Task: estimate the DFT-r2SCAN result for Y7Zn3 [#38].
Answer: elastic constant (C11) 84.7 GPa, elastic constant (C12) 30.8 GPa, elastic constant (C13) 24.8 GPa, elastic constant (C22) 79.3 GPa, elastic constant (C23) 38.5 GPa and elastic constant (C33) 78.6 GPa

Task: estimate the r²SCAN+rVV10 result for C7H5BrN2 [#14].
Answer: elastic constant (C46) -1.6 GPa

Q: What does DFT-r2SCAN give for Ag5TeO4 [C2/m]?
A: The elastic constant (C44) is 9.5 GPa, the elastic constant (C55) is 42.5 GPa, the elastic constant (C66) is 39.1 GPa, the elastic constant (C15) is -5.4 GPa, the elastic constant (C25) is 0.1 GPa and the elastic constant (C35) is 23.5 GPa.

Task: estimate the DFT-r2SCAN result for Y6As3P2Se [#12].
Answer: elastic constant (C44) 83.8 GPa, elastic constant (C55) 52.9 GPa, elastic constant (C66) 49.6 GPa, elastic constant (C15) 16.0 GPa, elastic constant (C25) -8.6 GPa and elastic constant (C35) -6.9 GPa

Q: What does DFT-r2SCAN give for Sr(AsF6)F [#2]?
A: The elastic constant (C45) is 0.8 GPa, the elastic constant (C46) is 1.8 GPa and the elastic constant (C56) is 4.3 GPa.

Experiment gives CeIrIn5 (P4/mmm) a C11 of 153.1 GPa (tetragonal, single crystal, 295 K, resonant ultrasound), a C12 of 41.3 GPa (tetragonal, single crystal, 295 K, resonant ultrasound), a C13 of 53.1 GPa (tetragonal, single crystal, 295 K, resonant ultrasound), a C33 of 138.8 GPa (tetragonal, single crystal, 295 K, resonant ultrasound), a C44 of 46.2 GPa (tetragonal, single crystal, 295 K, resonant ultrasound) and a C66 of 42 GPa (tetragonal, single crystal, 295 K, resonant ultrasound).
Q: What does DFT-r2SCAN give for CeIrIn5 [P4/mmm]?
A: The elastic constant (C11) is 150 GPa, the elastic constant (C12) is 36.7 GPa, the elastic constant (C13) is 50.0 GPa, the elastic constant (C33) is 133 GPa, the elastic constant (C44) is 46.9 GPa and the elastic constant (C66) is 39.3 GPa.

Q: What does r²SCAN+rVV10 give for CaZn2(BO3)2 [P-3] (remark: elastically unstable)?
A: The elastic constant (C15) is -4.9 GPa.

Q: What does DFT-r2SCAN give for Y3MgAgAu2In2 [Amm2]?
A: The elastic constant (C11) is 103 GPa, the elastic constant (C12) is 74.3 GPa, the elastic constant (C13) is 63.6 GPa, the elastic constant (C22) is 127 GPa, the elastic constant (C23) is 52.9 GPa and the elastic constant (C33) is 134 GPa.

Task: estimate the r²SCAN+rVV10 and r²SCAN result for BaSn3S4 [#6].
Answer: elastic constant (C11) 49.0 GPa, elastic constant (C12) 36.7 GPa, elastic constant (C13) 21.2 GPa, elastic constant (C22) 75.3 GPa, elastic constant (C23) 23.6 GPa and elastic constant (C33) 77.9 GPa

Q: What does r²SCAN+rVV10 give for C10H8N6O4Tl2 [#14]?
A: The elastic constant (C44) is 11.2 GPa, the elastic constant (C55) is 14.0 GPa, the elastic constant (C66) is 10.5 GPa, the elastic constant (C15) is -6.2 GPa, the elastic constant (C25) is -4.3 GPa and the elastic constant (C35) is -14.4 GPa.

Q: What does r²SCAN+rVV10 give for La6BiSb5 [#12]?
A: The elastic constant (C46) is 19.0 GPa.

Q: What does r²SCAN+U give for CoFe3Sb2(PO4)6 [#146]?
A: The elastic constant (C11) is 107 GPa, the elastic constant (C12) is 2.2 GPa, the elastic constant (C13) is 54.2 GPa, the elastic constant (C33) is 79.0 GPa, the elastic constant (C44) is 35.3 GPa and the elastic constant (C14) is -1.0 GPa.

Q: What does DFT-r2SCAN give for CaCr2S4 [#74]?
A: The elastic constant (C11) is 151 GPa, the elastic constant (C12) is 49.0 GPa, the elastic constant (C13) is 25.9 GPa, the elastic constant (C22) is 119 GPa, the elastic constant (C23) is 28.9 GPa and the elastic constant (C33) is 176 GPa.

Task: estimate the DFT-r2SCAN result for Sr(IO3)2 [P-1].
Answer: elastic constant (C24) -3.9 GPa, elastic constant (C25) -0.5 GPa, elastic constant (C26) 7.4 GPa, elastic constant (C34) 3.9 GPa, elastic constant (C35) -0.1 GPa and elastic constant (C36) -3.1 GPa

Task: estimate the DFT-r2SCAN result for BaIr2GaP [I4mm].
Answer: elastic constant (C11) 206 GPa, elastic constant (C12) 77.2 GPa, elastic constant (C13) 49.8 GPa, elastic constant (C33) 72.4 GPa, elastic constant (C44) 45.7 GPa and elastic constant (C66) 94.3 GPa

Task: estimate the DFT-r2SCAN result for TiTa3B4 [#25].
Answer: elastic constant (C44) 238 GPa, elastic constant (C55) 211 GPa and elastic constant (C66) 276 GPa

Task: estimate the DFT-r2SCAN result for Ba4InIrO8 [#65].
Answer: elastic constant (C11) 172 GPa, elastic constant (C12) 68.1 GPa, elastic constant (C13) 71.3 GPa, elastic constant (C22) 187 GPa, elastic constant (C23) 66.8 GPa and elastic constant (C33) 167 GPa

Q: What does DFT-r2SCAN give for MgPt5P [#123]?
A: The elastic constant (C11) is 315 GPa, the elastic constant (C12) is 209 GPa, the elastic constant (C13) is 145 GPa, the elastic constant (C33) is 337 GPa, the elastic constant (C44) is 69.0 GPa and the elastic constant (C66) is 139 GPa.

Task: estimate the DFT-r2SCAN result for ErRuSi [#62].
Answer: elastic constant (C11) 241 GPa, elastic constant (C12) 97.4 GPa, elastic constant (C13) 97.0 GPa, elastic constant (C22) 220 GPa, elastic constant (C23) 138 GPa and elastic constant (C33) 195 GPa

Task: estimate the r²SCAN+rVV10 result for C22H24N4O4Zn [#2].
Answer: elastic constant (C45) 1.1 GPa, elastic constant (C46) 0.7 GPa and elastic constant (C56) -0.5 GPa

Task: estimate the DFT-r2SCAN result for Ba2Au2Al [#12].
Answer: elastic constant (C46) 2.3 GPa

Q: What does DFT-r2SCAN give for Mg2Zn3Ga [Cm]?
A: The elastic constant (C44) is 28.7 GPa, the elastic constant (C55) is 43.9 GPa, the elastic constant (C66) is 30.6 GPa, the elastic constant (C15) is 10.2 GPa, the elastic constant (C25) is 12.4 GPa and the elastic constant (C35) is 3.7 GPa.

Task: estimate the DFT-r2SCAN result for Ba2SrIn3 [Cmmm].
Answer: elastic constant (C44) 24.2 GPa and elastic constant (C55) 24.8 GPa

Q: What does DFT-r2SCAN give for Pb4Zn2Si3O11(SO4) [P21]?
A: The elastic constant (C46) is -9.3 GPa.